r2SCAN meta-GGA run on AsScY(100) surface [P4/nmm, tetragonal], 4.1 Å thick finished: γ_surf = 1.19 J/m²